Simulation summary

r2SCAN meta-GGA gives Au4Co3 in I4/mmm (remark: doubtful: it relaxed to a cell whose proportions differ from the given one's by over 8%) a volume of the conventional unit cell (Z = 2) of 209.2 Å³. GGA-PBEsol predicts that CsRhS2 in Immm has a unit cell volume (16 atoms) of 441.9 Å³ and a volume per atom of 27.62 Å³. GGA-PBEsol gives rock-salt hafnium nitride (remark: doubtful) a unit cell volume of 90.96 Å³ and a number of formula units Z of 4. HSE06 hybrid DFT predicts that La3N3Ni2P2 in I4/mmm has a cell volume of 306.1 Å³, a number of formula units Z of 2 and a volume per atom of 15.31 Å³.